Simulation summary

r2SCAN gives K3Bi(PO4)2 (P2_1/m) a hull distance of 0.0 meV atom⁻¹, an E_coh per atom of 4.77 eV atom⁻¹, a mass per unit volume of 4.26 g/cc and a formation enthalpy with spin-orbit coupling of -2.274 eV atom⁻¹.
r2SCAN gives TlPt2Se3 (thallium platinum selenide) (P-3m1) a hull distance of 0.0 meV atom⁻¹, an E_coh per atom of 4.03 eV atom⁻¹, a mass per unit volume of 9.51 g/cc and a formation enthalpy with spin-orbit coupling of -0.489 eV atom⁻¹.
r2SCAN gives UGeH (Cmcm) a hull distance of 0.0 meV atom⁻¹, an E_coh per atom of 4.43 eV atom⁻¹, a mass per unit volume of 10.71 g/cc and a formation enthalpy with spin-orbit coupling of -0.533 eV atom⁻¹.
r2SCAN predicts that Ca2Ti6O11N2 (Cm) has a hull distance of 82 meV atom⁻¹, an E_coh per atom of 6.52 eV atom⁻¹ and a mass per unit volume of 3.68 g/cc.
r2SCAN predicts that Na3PaF8 (sodium protactinium fluoride) (I4/mmm) has a hull distance of 0.0 meV atom⁻¹, an E_coh per atom of 5.00 eV atom⁻¹, a mass per unit volume of 4.72 g/cc and a formation enthalpy with spin-orbit coupling of -3.620 eV atom⁻¹.
r²SCAN+rVV10 gives PrI2Cl (Cmcm) (remark: 4f levels left out) a hull distance of 26 meV atom⁻¹, a mass per unit volume of 5.04 g/cc and a formation enthalpy with spin-orbit coupling of -1.995 eV atom⁻¹.
r²SCAN+rVV10 predicts that Cs4Re6S13 (cesium rhenium sulfide) (C2/c) has a hull distance of 0.0 meV atom⁻¹, an E_coh per atom of 4.89 eV atom⁻¹, a mass per unit volume of 6.00 g/cc and a formation enthalpy with spin-orbit coupling of -0.905 eV atom⁻¹.
r2SCAN gives KBeCrS3 (Cmcm) a hull distance of 0.0 meV atom⁻¹, an E_coh per atom of 4.08 eV atom⁻¹ and a mass per unit volume of 2.79 g/cc.
r2SCAN predicts that Ca4TiSn3Si4O20 (P-1) has a hull distance of 1 meV atom⁻¹, an E_coh per atom of 5.97 eV atom⁻¹, a mass per unit volume of 4.29 g/cc and a formation enthalpy with spin-orbit coupling of -2.891 eV atom⁻¹.
r²SCAN+rVV10 gives C18H16BrFO2 (P1) a hull distance of 222 meV atom⁻¹, an E_coh per atom of 5.00 eV atom⁻¹ and a mass per unit volume of 1.57 g/cc.
r2SCAN predicts that Pu2F5 (plutonium fluoride) (C2/c) has a hull distance of 30 meV atom⁻¹, an E_coh per atom of 5.52 eV atom⁻¹, a mass per unit volume of 9.41 g/cc and a formation enthalpy with spin-orbit coupling of -3.896 eV atom⁻¹.
r2SCAN predicts that Na2N2O3·H2O (Pbcm) has a hull distance of 152 meV atom⁻¹, an E_coh per atom of 3.68 eV atom⁻¹ and a mass per unit volume of 2.30 g/cc.